Computed values

compound  symmetry  method  volume of the conventional unit cell (20 atoms) [Å³]
NaCa3Mn8Si8  P4/mmm  DFT (PBEsol)  309.2